First-principles data

hexagonal gallium nitride, Au_i center, growth conditions giving the lowest defect formation energy / r2SCAN with HSE06 band edges (remark: further charges may be stable) / formation energy with Fermi level at valence band top (charge +1): 5.93 eV / formation energy with Fermi level at valence band top (charge -1): 12.65 eV
MoCs2OF5 (I4mm), -1.2% (001) biaxial strain / PBEsol0 / volume: 21 Å³ per atom
C3H4BN2Cl3 (P-1) / r2SCAN+rVV10 / electrons per atom (filled shells, C 2p): 2.7 / band centre from the valence band top (filled shells, C 2p): -4.81 eV / electrons per atom (filled shells, H 1s): 0.6 / band centre from the valence band top (filled shells, H 1s): -6.76 eV / electrons per atom (filled shells, B 2p): 1.4 / band centre from the valence band top (filled shells, B 2p): -4.53 eV
Ga4Au5 (I4/m) / r²SCAN / volume: 20 Å³ per atom
Al4Se3S3 (Cm) / HSE06+D3(BJ) / lowest optical phonon at the zone centre (negative if imaginary): 55.29 cm⁻¹
KLaO2(0001) [R-3m] on top of Bi2O2Se(101) [I4/mmm] / r2SCAN+rVV10 / work of separation: 0.89 J/m² / shortest distance across: 2.32 Å / interface dipole: -3.21 eV
ScYO2 (R-3m), at p = 12 GPa / SevenNet-0 (machine-learned potential) / lowest optical phonon at the zone centre (negative if imaginary): 66.41 cm⁻¹
SnNi6Ta (P4/mmm) / r²SCAN / volume: 12 Å³ per atom
GaCo3La2 (Fmmm) / r²SCAN / electrons per atom (filled shells, La 5d): 2.3 / band centre from the Fermi level (filled shells, La 5d): -2.02 eV / electrons per atom (filled shells, La 4f): 0.2 / band centre from the Fermi level (filled shells, La 4f): -1.39 eV / electrons per atom (filled shells, Co 3d): 7.8 / band centre from the Fermi level (filled shells, Co 3d): -2.07 eV
Zn3AgLa6 (P21/m) / r²SCAN / nearest neighbours (La–La): 3.09 Å / nearest neighbours (La–Zn): 3.11 Å / nearest neighbours (La–Ag): 3.20 Å
PtAc2CsO5 (P4/mbm) / r²SCAN / field gradient Vzz (Cs): -11.7 ×10²¹ V/m² / field gradient's asymmetry (Cs): 0.00 / quadrupole coupling size (Cs): 0.969 MHz / highest NQR line (Cs): 0.208 MHz / field gradient Vzz (Ac): 29.1 ×10²¹ V/m² / field gradient's asymmetry (Ac): 0.06
CePbRa2O6 (R-3) / r²SCAN / nearest neighbours (Pb–O): 2.18 Å / nearest neighbours (Ce–O): 2.23 Å / nearest neighbours (Ra–O): 2.96 Å
manganese thiochromite (C2/m) / r2SCAN, quasi-harmonic to first order / mean linear thermal expansion at 300 K by r2SCAN: 10.7 10⁻⁶/K / mean linear thermal expansion from 300 to 1000 K by r2SCAN: 11.6 10⁻⁶/K / mean Grüneisen parameter at 300 K by r2SCAN: 1.05 / thermal pressure coefficient at 300 K by r2SCAN: 2.21 MPa/K
LaY2In9 (P4/mmm) / r²SCAN / electrons per atom (filled shells, In 5s): 1.1 / band centre from the Fermi level (filled shells, In 5s): -5.35 eV / electrons per atom (filled shells, In 5p): 1.9 / band centre from the Fermi level (filled shells, In 5p): -2.90 eV
zinc blende manganese sulfide / BLYP / calculated least direct gap: 1.35 eV
C8H20Cl4N2Pb (P21/c) / HSE / calculated least direct gap: 3.89 eV / calculated band gap with spin-orbit coupling: 3.05 eV / calculated least direct gap with spin-orbit coupling: 3.05 eV
Al(110) [Fm-3m] on top of SrMg(110) [Pm-3m] / r2SCAN+rVV10 / work of separation: 1.45 J/m² / shortest distance across: 2.80 Å / contact potential: 1.22 eV
VS2 contact to monolayer SnO / r2SCAN+rVV10 with HSE06 band edges (remark: this method failed a lab check: a barrier's change between two contacts, against spectra) / electron barrier: 2.92 eV / hole barrier: 1.06 eV
MoWO6 (Amm2) / r²SCAN / elastic constant (C11): 363 GPa / elastic constant (C12): 101 GPa / elastic constant (C13): 81.6 GPa / elastic constant (C22): 170 GPa / elastic constant (C23): 83.7 GPa / elastic constant (C33): 167 GPa
PdMn2B (Cmcm), double counting: fixed, bands: r2scan, kelvin: 600 / r2SCAN+DMFT at 600 K with a fixed double counting / magnetic ions' share of the states at the poorer edge of the gap by DMFT, taken as 0 if there is no gap or a wide band sets it: 0.00 %
TiSi5C6 (P3m1) / HSE / formation energy: -0.3 eV per atom
Al4PAsSb2 (Cm), (010) surface, 6.2 Å film / HSE / calculated band gap: 0.8 eV
MgLa2HfO6 (R3) / r²SCAN (remark: doubtful) / hole mass (harmonic mean over directions): 1.102 m_e
SnCu2 (Fd-3m) / r²SCAN / colour CIELAB (L*): 89 / colour CIELAB (a*): 0.00 / colour CIELAB (b*): 1 / colour CIELAB (C*): 1